DFT results

- Co2PdNi5 (R3m), (11-20) surface, 6.3 Å film: r²SCAN density of states within about 0.2 eV of the Fermi level 1.067 states/eV per atom, spin polarisation near the Fermi level -72.64 %, largest spin moment on one atom 2.142 μB
- C5 Nb1 Si3 Ta1 (P3m1), +2% [11̄00] uniaxial strain, lateral dimensions fixed: HSE density of states within about 0.2 eV of the Fermi level 0.214 states/eV per atom